Computed values

At the r2SCAN level, GaIr2V (space group I4/mmm) shows a volumetric mass density of 15.17 g/cc, a formation energy with respect to competing phases of 11 meV/atom, a cohesive energy (E_coh) of 5.99 eV atom⁻¹ and a Fermi-level density of states of 0.64 per eV per atom.

According to r2SCAN, B4MgMn (space group Cmmm) has a volumetric mass density of 3.90 g/cc, a cohesive energy (E_coh) of 5.24 eV atom⁻¹ and a Fermi-level density of states of 0.09 per eV per atom.

According to r2SCAN, GaP has a volumetric mass density of 4.13 g/cc, a formation energy with respect to competing phases of -459 meV/atom and a cohesive energy (E_coh) of 3.64 eV atom⁻¹. When GaP (F-43m) is measured, the density is 4.13 g/cm³ (theoretical density) and the cohesive energy is 165.8 kcal/mol.

According to r2SCAN+U, CrFeMn2O6 (space group Ibca) has a volumetric mass density of 5.01 g/cc and a formation energy with respect to competing phases of 42 meV/atom.

According to r2SCAN, GaZn (space group Pnma) has a volumetric mass density of 6.75 g/cc, a cohesive energy (E_coh) of 2.03 eV atom⁻¹ and a Fermi-level density of states of 0.294 per eV per atom.

According to LDA, Li6Cu8Cd15 (space group R-3m) has a volumetric mass density of 8.45 g/cc and a Fermi-level density of states of 0.27 per eV per atom.

According to r2SCAN+rVV10, Ca2O3Pb (space group P21/m) has a volumetric mass density of 6.08 g/cc, a formation energy with respect to competing phases of 62 meV/atom and a cohesive energy (E_coh) of 5.23 eV atom⁻¹.

At the r2SCAN level, LiO3Sb (space group Pnna) shows a volumetric mass density of 5.42 g/cc, a formation energy with respect to competing phases of -51 meV/atom and a cohesive energy (E_coh) of 4.38 eV atom⁻¹.

According to r2SCAN+rVV10, LiCuO2 (space group C2/m) has a volumetric mass density of 4.66 g/cc, a formation energy with respect to competing phases of 30 meV/atom and a cohesive energy (E_coh) of 4.15 eV atom⁻¹.

According to PBEsol, fluorite-type Al2Pt ((110)-plane biaxial strain: +1.6%) has a volumetric mass density of 7.975 g/cc, an average nearest-neighbour interatomic distance of 2.554 angstrom, a shortest bond length from Pt to its first coordination sphere of 2.554 angstrom, a largest Pt–ligand distance in the first coordination shell of 2.574 angstrom and an out-of-plane strain ε⊥ for the (110) orientation of -2.001 %. Measurements on unstrained Al2Pt (Fm-3m) find a density of 7.963 g/cm³ (X-ray).

According to r2SCAN, GeLi (space group I4mm) has a volumetric mass density of 3.89 g/cc, a formation energy with respect to competing phases of 193 meV/atom, a cohesive energy (E_coh) of 2.84 eV atom⁻¹ and a Fermi-level density of states of 0.27 per eV per atom. Measurements on GeLi (I41/a) find a density of 3.75 g/cm³.

At the r2SCAN level, Ga2Hf3Os5 (space group R-3m) shows a volumetric mass density of 17.10 g/cc, a formation energy with respect to competing phases of 109 meV/atom, a cohesive energy (E_coh) of 6.97 eV atom⁻¹ and a Fermi-level density of states of 0.57 per eV per atom.

According to PBE, GaGe2Y3 (space group Cmcm) has a volumetric mass density of 5.72 g/cc, a formation energy with respect to competing phases of 15 meV/atom, a cohesive energy (E_coh) of 4.60 eV atom⁻¹ and a Fermi-level density of states of 0.62 per eV per atom.

At the r2SCAN+D4 level, NSO3F3 (space group R3) shows a volumetric mass density of 2.24 g/cc and a formation energy with respect to competing phases of 323 meV/atom.

According to r2SCAN, Ga2H7Na (space group C2) has a volumetric mass density of 1.96 g/cc, a formation energy with respect to competing phases of 53 meV/atom and a cohesive energy (E_coh) of 2.36 eV atom⁻¹.

At the r2SCAN level, MgAu8 (space group C2/m) shows a volumetric mass density of 16.86 g/cc, a formation energy with respect to competing phases of 25 meV/atom and a Fermi-level density of states of 0.30 per eV per atom.

According to r2SCAN+rVV10, AuN6Na3 (space group P-3m1) has a volumetric mass density of 3.63 g/cc, a formation energy with respect to competing phases of 78 meV/atom and a cohesive energy (E_coh) of 3.73 eV atom⁻¹.

According to rev-vdW-DF2, PbSb2Te4 (space group R-3m) has a volumetric mass density of 6.92 g/cc.

According to r2SCAN+rVV10, I12V2W (space group P-31m) has a volumetric mass density of 5.62 g/cc, a formation energy with respect to competing phases of 5 meV/atom and a cohesive energy (E_coh) of 2.80 eV atom⁻¹.

According to PBE, AsF5Li2 (space group P42) has a volumetric mass density of 1.89 g/cc, a formation energy with respect to competing phases of 76 meV/atom and a cohesive energy (E_coh) of 3.97 eV atom⁻¹.

According to r2SCAN, heazlewoodite-type Ni3Se2 has a volumetric mass density of 7.47 g/cc, a formation energy with respect to competing phases of -21 meV/atom, a cohesive energy (E_coh) of 4.09 eV atom⁻¹ and a Fermi-level density of states of 0.43 per eV per atom. When it is measured, the density is 7.2 g/cm³ (rhombohedral, pycnometer).

At the r2SCAN level, AsCu3O8Zn (space group R-3m) shows a volumetric mass density of 5.63 g/cc, a cohesive energy (E_coh) of 3.72 eV atom⁻¹ and a Fermi-level density of states of 0.025 per eV per atom.

At the r2SCAN level, HfK2O3 (space group Cmcm) shows a volumetric mass density of 4.76 g/cc, a formation energy with respect to competing phases of 5 meV/atom and a cohesive energy (E_coh) of 5.48 eV atom⁻¹.

At the r2SCAN level, Ca2Co2FeGe5 (space group Ibam) shows a volumetric mass density of 6.20 g/cc, a formation energy with respect to competing phases of 84 meV/atom, a cohesive energy (E_coh) of 4.10 eV atom⁻¹ and a Fermi-level density of states of 0.33 per eV per atom.